crystal; space group; functional; energy separation of the spin-split valence bands [meV]; spin-splitting parameter α of the valence band [eV Å]; spin splitting ΔCB [meV]; conduction band spin splitting parameter αc [eV Å]
SrGa2S4; Cccm, #66; r2SCAN with spin–orbit coupling; 0.00; 0.00; 0.00; 0.00